formula; space group; theory; remark; result
Pd4ZnAl3; I4/mmm; DFT (r2SCAN); -; unit cell volume (16 atoms) 226.1 Å³
Ti2Ta2Ru; I4/mmm; PET-OMat-S (machine-learned potential); -; "unit cell volume 165.0 Å³; number of atoms in the cell 10"
GeSi5; Imm2; Tersoff (force field); -; "unit cell volume (12 atoms) 245.2 Å³; volume per atom 20.44 Å³"
Ta2Ni4Al3Ge3; #139; DFT (PBEsol); -; unit cell volume (24 atoms) 319.2 Å³
K2SiS4; #12; r²SCAN+rVV10; -; unit cell volume (28 atoms) 725.8 Å³
CaBi2O4; #12; MACE-MPA-0+D3(BJ) (machine-learned potential); -; "unit cell volume (28 atoms) 480.6 Å³; volume per atom 17.17 Å³"
Zr2CuP; #11; DFT (r2SCAN); -; "unit cell volume 136.6 Å³; number of formula units Z 2; volume per atom 17.08 Å³"
half-Heusler TiNiSi; -; revPBE; -; "unit cell volume 176.1 Å³; number of atoms in the cell 12"
AuScTe2; R3m; hybrid DFT (HSE06); -; "unit cell volume (hexagonal axes) 347.4 Å³; number of formula units Z 3"
MgCu2Zn; Fm-3m; PET-OMAD-S (machine-learned potential); -; "unit cell volume 214.9 Å³; number of formula units Z 4"
zinc-blende aluminum arsenide; -; PET-OMAD-S+D3(BJ) (machine-learned potential); -; unit cell volume (Z = 4) 178.0 Å³
Ta4C3As2; #164; DFT (r2SCAN); -; unit cell volume (9 atoms) 133.7 Å³
ZnLaYO4; #107; SevenNet-0 (machine-learned potential); -; "unit cell volume 188.7 Å³; number of atoms in the cell 14"
Ti3Ge; #63; DFT (r2SCAN); -; unit cell volume (Z = 4) 256.5 Å³
Y2ZnAl3; #194; r²SCAN+D3(BJ)-ATM+SOC; -; "unit cell volume 235.2 Å³; number of formula units Z 2; volume per atom 19.60 Å³"
LiCaAs; #129; SevenNet-l3i5 (machine-learned potential); doubtful: it relaxed to a cell whose proportions differ from the given one's by over 8%; unit cell volume (Z = 2) 163.4 Å³
ordered KTa0.5Nb0.5O3; #160; DFT (PBEsol); -; "unit cell volume (hexagonal axes) 382.1 Å³; number of atoms in the cell 30; volume per atom 12.74 Å³"
In2TaW3O12; #224; r²SCAN+rVV10; -; "unit cell volume (36 atoms) 471.6 Å³; volume per atom 13.10 Å³"
rock-salt rubidium bromide; #225; PBE+D3; -; unit cell volume (8 atoms) 326.5 Å³
rock-salt ScN; Fm-3m; DFT (PBEsol); -; unit cell volume (Z = 4) 89.07 Å³
AlScTa2O8; P2; DFT (LDA); -; "unit cell volume 125.9 Å³; number of formula units Z 1"
rucklidgeite (PbBi2Te4); R-3m; rVV10; -; "unit cell volume (hexagonal axes) 757.5 Å³; number of atoms in the cell 21"
Sr8Mn15CdSb16; #8; r²SCAN+rVV10; -; "unit cell volume (Z = 2) 2236 Å³; volume per atom 27.95 Å³"
HfPd7; #225; DFT (PBEsol); -; "unit cell volume (32 atoms) 480.1 Å³; volume per atom 15.00 Å³"
TiVH2; #10; DFT (r2SCAN); -; "unit cell volume (4 atoms) 34.76 Å³; volume per atom 8.690 Å³"
Mo3N; #182; DFT (r2SCAN); -; unit cell volume (8 atoms) 105.0 Å³
ordered K0.25Na0.25Li0.5BeP; #12; vdW-DF2; -; "unit cell volume 413.4 Å³; number of atoms in the cell 24; volume per atom 17.22 Å³"
Bi2MnSbO8; Cmmm; r²SCAN+U; -; unit cell volume (24 atoms) 314.6 Å³
ZrGe7; #74; DFT (r2SCAN); -; "unit cell volume 708.5 Å³; number of formula units Z 4; volume per atom 22.14 Å³"
La2Ni8PtSi; Immm; SevenNet-0 (machine-learned potential); -; unit cell volume (Z = 2) 354.6 Å³
CaFe3O6; #15; DFT (r2SCAN); -; unit cell volume (Z = 4) 470.8 Å³
Ge2Sb2Se5; #8; DFT (LDA); -; "unit cell volume 442.6 Å³; number of formula units Z 2"